DFT results

Gd2RuO5 [C2/m]
functional: r²SCAN
remark: the magnetic order is undecided
total magnetic moment per atom: 0.0 μ_B/atom

C6Al2Cl10N2Se4 [P-1]
functional: rVV10
ΔE<sub>f</sub>: -0.6 eV atom⁻¹